Simulation summary

[r²SCAN] Ba2BO3Br [P321]: unit cell volume = 174.6 Å³, number of formula units Z = 1
[r²SCAN] rhombohedral BaTiO3 [R3m]: unit cell volume (hexagonal axes) = 194.8 Å³, number of atoms in the cell = 15
[AM05] tetragonal ScTiCu₄SiAl [P4/mmm]: unit cell volume (Z = 1) = 107.4 Å³
[PET-OMat-S (machine-learned potential)] Ca2MgPd4Ga3 [P-4m2]: unit cell volume (Z = 1) = 196.5 Å³
[SevenNet-0 (machine-learned potential)] tetragonal V₆WRu [P4/mmm]: unit cell volume = 110.2 Å³, number of atoms in the cell = 8
[HSE06] tetragonal K₂As [P4₂/mnm]: unit cell volume = 455.0 Å³, number of formula units Z = 4
[optB86b-vdW+U] rhombohedral MgZnSSe [R3m]: unit cell volume (hexagonal axes) = 272.3 Å³, number of formula units Z = 3
[MACE-MPA-0+D3(BJ) (machine-learned potential)] orthorhombic Bi₃Sb₅O₄S₈ [Imm2]: unit cell volume = 817.1 Å³, number of atoms in the cell = 40
[r²SCAN] Ca2CrNbO6 [P21/c] (remark: not the ground state): unit cell volume (Z = 2) = 229.0 Å³
[r²SCAN] monoclinic HfTeSe [P2/m]: unit cell volume = 178.6 Å³, number of formula units Z = 2, volume per atom = 29.76 Å³
[r2SCAN+rVV10] orthorhombic MoGa₂ [Fddd]: unit cell volume (24 atoms) = 360.0 Å³
[PET-OMat-S (machine-learned potential)] Hg2Zn3S2Te3 [R3m]: unit cell volume (hexagonal axes) = 854.9 Å³, number of atoms in the cell = 30